Simulation summary

compound & space group & system & functional & result \\
\hline
hexagonal BeO(10$\bar{1}$0) on tetragonal ZnCN$_2$(100) & - & - & r2SCAN+rVV10 & work of separation W$_{sep}$ 0.67 J m⁻²; minimum interfacial distance 1.85 Å; interfacial dipole -0.01 eV \\
PtSr$_2$Ge$_3$ & Fmmm & inner-shell 4f electrons of Pt atoms, reference: platinum, in space group 225 & r²SCAN & core-level binding energy referenced to the Fermi level 71.53 eV; core-electron binding energy shift (ΔCEBE) 0.46 eV; initial-state shift -0.28 eV; final-state part of the XPS binding energy shift 0.73 eV \\
Pt2GeO6 & C2/m & - & HSE06 & calculated band gap E$_g$ 3.24 eV \\
Ti5Co6Pd & Cmmm & - & r²SCAN & average Ti Bader charge 1.33 e; average Co Bader charge -0.97 e; average Pd Bader charge -0.88 e \\
Os$_3$Sr$_2$B$_5$ & C2 & - & r²SCAN & N(E$_F$) 0.34 per eV per atom \\
ZnBaO$_2$ & P3$_1$21 & free carriers (electrons) & r2SCAN + spin-orbit coupling & Seebeck coefficient at 600 K and a carrier concentration of 1e+18 cm⁻³ -464 μV K⁻¹; Seebeck coefficient at 600 K and a carrier concentration of 1e+19 cm⁻³ -270 μV K⁻¹; Seebeck coefficient at 600 K and a carrier concentration of 1e+20 cm⁻³ -104 μV K⁻¹ \\
Al$_2$Ca$_3$Si$_3$O$_{12}$ & Ia$\bar{3}$d & titanium replacing aluminum, at the allowed chemical potentials that minimize its formation energy & r2SCAN with HSE06 band edges & ΔE$_f$(q = +1) with the Fermi energy at the VBM -3.75 eV; ΔE$_f$(q = -1) with the Fermi energy at the VBM 6.47 eV; ΔE$_f$(q = -2) with the Fermi energy at the VBM 14.01 eV \\
V8Au & I4/mmm & +2% biaxial strain in the (001) plane, other dimensions held & PBEsol & lowest optical-branch frequency at the BZ center (negative for an imaginary mode) 105.2 cm^-1 \\
Gd3WO6(BO3) & P63 & - & r²SCAN & average vibrational frequency of the gadolinium atoms 133 cm^-1; average vibrational frequency of the tungsten atoms 200 cm^-1; average vibrational frequency of the boron atoms 915 cm^-1; average vibrational frequency of the oxygen atoms 458 cm^-1 \\
CdMg$_5$S$_6$ & C2/m & free carriers (electrons) & HSE06 + spin-orbit coupling & peak relaxation-time-normalized power factor at 300 K 7.6 ×10¹⁰ W/(m K² s); peak relaxation-time-normalized power factor at 600 K 21 ×10¹⁰ W/(m K² s); peak relaxation-time-normalized power factor at 900 K 35 ×10¹⁰ W/(m K² s) \\
(110) Ca$_4$GeSe$_5$ surface & I4 & terminated by GeSe over CaSe, from the bulk band edges & HSE06 & E$_{vac}$ − E$_{CBM}$ 3.11 eV \\
CrVF5 & C2/c & - & r2SCAN+U & formation energy from the elements -2.96 eV per atom \\